Calculations on α-CuNb2O6 (calculated at 600 K) with r²SCAN yield a frequency ω at which the normalized cumulative κL reaches 50% of 62 cm⁻¹ and a frequency ω at which the normalized cumulative κL reaches 90% of 267 cm⁻¹. With r²SCAN, we obtain for BaLa2Sc2O7 (No. 136) (calculated at 300 K) a frequency ω at which the normalized cumulative κL reaches 50% of 44 cm⁻¹ and a frequency ω at which the normalized cumulative κL reaches 90% of 255 cm⁻¹. Calculations on AuF (No. 62) (calculated at 300 K) with r2SCAN+rVV10 yield a frequency ω at which the normalized cumulative κL reaches 50% of 64 cm⁻¹ and a frequency ω at which the normalized cumulative κL reaches 90% of 154 cm⁻¹. With r²SCAN, we obtain for MgO (No. 186) (calculated at 600 K) a frequency ω at which the normalized cumulative κL reaches 50% of 189 cm⁻¹ and a frequency ω at which the normalized cumulative κL reaches 90% of 376 cm⁻¹. With r2SCAN+rVV10, we obtain for CdAs2 (No. 33) (calculated at 300 K) a frequency ω at which the normalized cumulative κL reaches 50% of 26 cm⁻¹ and a frequency ω at which the normalized cumulative κL reaches 90% of 78 cm⁻¹. Calculations on NaP4N7 (No. 15) (calculated at 300 K) with r²SCAN yield a frequency ω at which the normalized cumulative κL reaches 50% of 95 cm⁻¹ and a frequency ω at which the normalized cumulative κL reaches 90% of 307 cm⁻¹. With r2SCAN+rVV10, we obtain for NaDySe2 (R-3m) (at 600 K) a frequency ω at which the normalized cumulative κL reaches 50% of 65 cm⁻¹ and a frequency ω at which the normalized cumulative κL reaches 90% of 134 cm⁻¹. With r²SCAN, we obtain for Nb3O7F (No. 8) (calculated at 300 K) a frequency ω at which the normalized cumulative κL reaches 50% of 90 cm⁻¹ and a frequency ω at which the normalized cumulative κL reaches 90% of 327 cm⁻¹. Calculations on V2Te2O7F2 (No. 2) (calculated at 300 K) with r2SCAN+U+rVV10 yield a frequency ω at which the normalized cumulative κL reaches 50% of 53 cm⁻¹ and a frequency ω at which the normalized cumulative κL reaches 90% of 326 cm⁻¹. With r²SCAN, we obtain for monoclinic NiP2 (calculated at 600 K) a frequency ω at which the normalized cumulative κL reaches 50% of 92 cm⁻¹ and a frequency ω at which the normalized cumulative κL reaches 90% of 200 cm⁻¹. With r²SCAN, we obtain for ZrAl3-type Pd3In (No. 139) (calculated at 300 K) a frequency ω at which the normalized cumulative κL reaches 50% of 82 cm⁻¹ and a frequency ω at which the normalized cumulative κL reaches 90% of 148 cm⁻¹. Calculations on Ba3Sc2O5Te (P4/mmm) (at 300 K) with r²SCAN yield a frequency ω at which the normalized cumulative κL reaches 50% of 59 cm⁻¹ and a frequency ω at which the normalized cumulative κL reaches 90% of 304 cm⁻¹. Calculations on BiAlRuO6 (No. 102) (calculated at 300 K) with r²SCAN yield a frequency ω at which the normalized cumulative κL reaches 50% of 65 cm⁻¹ and a frequency ω at which the normalized cumulative κL reaches 90% of 187 cm⁻¹. With r2SCAN+U, we obtain for Sr3MnTi2O9 (P-3m1) (at 300 K) a frequency ω at which the normalized cumulative κL reaches 50% of 142 cm⁻¹ and a frequency ω at which the normalized cumulative κL reaches 90% of 373 cm⁻¹. With r²SCAN, we obtain for Ca2MgRuO6 (P21/c) (at 300 K) a frequency ω at which the normalized cumulative κL reaches 50% of 84 cm⁻¹ and a frequency ω at which the normalized cumulative κL reaches 90% of 194 cm⁻¹. With r²SCAN, we obtain for Nd3CuGeS7 (No. 173) (calculated at 600 K) a frequency ω at which the normalized cumulative κL reaches 50% of 39 cm⁻¹ and a frequency ω at which the normalized cumulative κL reaches 90% of 75 cm⁻¹.